Simulation summary

KGe3As3 [Pnma], at 600 K
functional: r2SCAN+rVV10
median MFP of heat-carrying phonons: 10 nm
thermal-conductivity-weighted median phonon group velocity: 1.7 km/s
median lifetime of the phonons responsible for heat conduction: 5.1 ps

PbSb2O6-type CaSb2O6 [P-31m]
functional: G0W0 with spin-orbit coupling
computed energy gap: 5.60 eV
experiment: band gap 3.6 eV (layered structure)

CoNiKSe2 [C222], double counting: fixed, bands: r2scan, kelvin: 600
functional: r2SCAN+DMFT at 600 K with a fixed double counting, paramagnetic
band gap of the paramagnetic state from DMFT: 0.0 eV
largest long-lived local moment along one axis in paramagnetic DMFT: 1.50 Bohr magnetons

CaSn2Se4 [Cmcm]
functional: r2SCAN+rVV10
atomic volume: 25.9 Å³ per atom

ThBaBr6 [Pmma], hole transport
functional: HSE06 + SOC
Seebeck coefficient at 300 K and a carrier concentration of 1e+18 cm⁻³: 584 uV/K
Seebeck coefficient at 300 K and a carrier concentration of 1e+19 cm⁻³: 387 uV/K
Seebeck coefficient at 300 K and a carrier concentration of 1e+20 cm⁻³: 202 uV/K
Seebeck coefficient at 300 K and a carrier concentration of 1e+21 cm⁻³: 67 uV/K

U2NiRbS4 [Cmcm]
functional: r2SCAN
E_coh: 5.11 eV/atom
density: 6.69 g/cm^3
formation energy E_f calculated with spin–orbit coupling (SOC): -1.584 eV/atom

1T-VSe2 [P-3m1], +1.6% biaxial strain in the (0001) plane
functional: PBEsol
magnetic moment: 0.28 μ_B/atom

BeCu contact to Si (111)
functional: r2SCAN
energy per unit interface area: 0.79 J/m²

NbN [P-62m], (11-21) surface
functional: r2SCAN
specific surface energy: 2.72 J/m²

ceria (cerium dioxide) [Fm-3m], interstitial Ru
functional: DD-RSH-CAM
luminescence band width at 300 K for capture of a hole by the defect with charge +2: 0.56 eV

AgLaPt2Al2 [P-3m1]
functional: HSE06
atomic volume: 19.3 Å³ per atom

FeAg4F8 [C2/m]
functional: r2SCAN+U
occupation n_4d per Ag atom: 9.8
band center ε_4d − E_F of occupied Ag states: -1.73 eV
occupation n_3d per Fe atom: 5.5
band center ε_3d − E_F of occupied Fe states: -7.02 eV
occupation n_2p per F atom: 5.7
band center ε_2p − E_F of occupied F states: -4.17 eV